Computed values

Crystal & Space group & Case & Theory & Remark & Result \\
\hline
PtPd2 & P-3m1 & +1% biaxial strain in the (0001) plane & SevenNet-0 (machine-learned potential) & - & lowest ω_opt(Γ) (< 0 if imaginary) 61.15 cm^-1 \\
CsK2BiF6 & R3 & keeping the CsRb2BiF6 lattice & r²SCAN & - & lowest ω_opt(Γ) (< 0 if imaginary) 46.91 cm^-1 \\
YRhP & P-62m & - & PET-OMat-S (machine-learned potential) & - & lowest ω_opt(Γ) (< 0 if imaginary) 75.33 cm^-1 \\
ordered Zn0.5Cd0.5P2 & Pc & applied [010]–[001] shear of +1.5% & r²SCAN & - & lowest ω_opt(Γ) (< 0 if imaginary) 67.70 cm^-1; average high-frequency dielectric constant 8.950; directionally averaged long-wavelength refractive index 2.992 \\
LaAuSeTe & R-3m & keeping the LaAgSeTe lattice & GGA-PBEsol & - & lowest ω_opt(Γ) (< 0 if imaginary) 19.64 cm^-1 \\
ZnHOF & R3m & initial space group R3m & r²SCAN+D3(BJ)-ATM & - & lowest ω_opt(Γ) (< 0 if imaginary) 165.1 cm^-1; average high-frequency dielectric constant 2.582; directionally averaged long-wavelength refractive index 1.607; Δn (n_e − n_o) -0.064 \\
2H-tin(IV) sulfide & P-3m1 & - & LDA & doubtful: it relaxed to a cell whose proportions differ from the given one's by over 8% & lowest ω_opt(Γ) (< 0 if imaginary) 208.0 cm^-1 \\
TaMoNiAl & F-43m & - & GGA-PBEsol & - & lowest ω_opt(Γ) (< 0 if imaginary) 163.2 cm^-1 \\
Sr2Ag3In & Cm & pressurized to 1 GPa & r²SCAN & - & lowest ω_opt(Γ) (< 0 if imaginary) 62.73 cm^-1 \\
CsO3 (caesium ozonide) & P21 & keeping the RbO3 lattice & r²SCAN & - & lowest ω_opt(Γ) (< 0 if imaginary) -95.03 cm^-1 \\
ordered Sn0.75Si0.25O2 & P-4m2 & pressurized to 2.5 GPa & rigid-ion Morse (force field) & - & lowest ω_opt(Γ) (< 0 if imaginary) -202.7 cm^-1 \\
K2SeSO5 & P1 & - & HSE & - & lowest ω_opt(Γ) (< 0 if imaginary) 53.48 cm^-1 \\
stannite Cu2CdGeSe4 & I-42m & -3.6% biaxial strain in the (001) plane & PET-OMAD-S (machine-learned potential) & - & lowest ω_opt(Γ) (< 0 if imaginary) 44.65 cm^-1 \\
Au2AgZn & P4/mmm & - & GGA-PBEsol & - & lowest ω_opt(Γ) (< 0 if imaginary) 66.02 cm^-1 \\
Lu2ZrIn & P4/mmm & keeping the Sc2ZrIn lattice & GGA-PBEsol & - & lowest ω_opt(Γ) (< 0 if imaginary) 89.56 cm^-1 \\
Ba4BiCl5 & Immm & - & MACE-MPA-0 (machine-learned potential) & - & lowest ω_opt(Γ) (< 0 if imaginary) 38.03 cm^-1 \\
GeBi4Te7 & P-3m1 & ε_[11-20] = -0.8%, uniaxial & r²SCAN+rVV10 & - & lowest ω_opt(Γ) (< 0 if imaginary) 11.36 cm^-1 \\
Ti2B & R-3m & - & PET-OMat-S (machine-learned potential) & - & lowest ω_opt(Γ) (< 0 if imaginary) 236.2 cm^-1 \\
Pb3Hf2O7 & I4/mmm & keeping the Ba3Hf2O7 lattice & SevenNet-0 (machine-learned potential) & - & lowest ω_opt(Γ) (< 0 if imaginary) -114.8 cm^-1 \\
Sc3W2Se & Immm & - & PET-OMAD-S (machine-learned potential) & - & lowest ω_opt(Γ) (< 0 if imaginary) -120.5 cm^-1 \\
B1 scandium monoselenide & - & -2% isotropic strain within the (001) plane & r²SCAN & - & lowest ω_opt(Γ) (< 0 if imaginary) 225.5 cm^-1 \\
VW & Fd-3m & +1.5% biaxial strain in the (111) plane & PET-OMat-S (machine-learned potential) & - & lowest ω_opt(Γ) (< 0 if imaginary) 173.9 cm^-1 \\
TaRu3Al2 & P4/mmm & - & GGA-PBEsol & - & lowest ω_opt(Γ) (< 0 if imaginary) 92.10 cm^-1 \\
PbSnTe2 & R3m & ε_[1-100] = +2.4%, uniaxial & GGA-PBEsol & - & lowest ω_opt(Γ) (< 0 if imaginary) 50.89 cm^-1 \\
Nb (niobium metal) & Fddd & pressurized to 9 GPa & GFN1-xTB (tight binding) & - & lowest ω_opt(Γ) (< 0 if imaginary) 59.48 cm^-1 \\
SrAl2S4 (strontium thioaluminate) & I422 & +1.6% isotropic strain within the (110) plane & r²SCAN & - & lowest ω_opt(Γ) (< 0 if imaginary) 62.49 cm^-1; average high-frequency dielectric constant 4.188; directionally averaged long-wavelength refractive index 2.046 \\
ordered GeS0.25Se0.25Te0.5 & R3m & -0.5% isotropic strain within the (0001) plane & r²SCAN & - & lowest ω_opt(Γ) (< 0 if imaginary) 40.82 cm^-1 \\
CdTl4P4S & R3m & - & PET-OMAD-S (machine-learned potential) & - & lowest ω_opt(Γ) (< 0 if imaginary) 27.12 cm^-1 \\
Ca2Co3Cu & R-3m & keeping the Ca2Co3Au lattice & GGA-PBEsol & - & lowest ω_opt(Γ) (< 0 if imaginary) 109.1 cm^-1 \\
VWSi2C4 & P3m1 & on the lattice of HfWSi2C4 & r²SCAN & - & lowest ω_opt(Γ) (< 0 if imaginary) 98.29 cm^-1 \\
VCrPt6 & P4/mmm & - & SevenNet-l3i5 (machine-learned potential) & - & lowest ω_opt(Γ) (< 0 if imaginary) 71.57 cm^-1 \\
CaO4 & C2/c & - & SevenNet-l3i5 (machine-learned potential) & doubtful: it relaxed to a cell whose proportions differ from the given one's by over 8% & lowest ω_opt(Γ) (< 0 if imaginary) 105.3 cm^-1 \\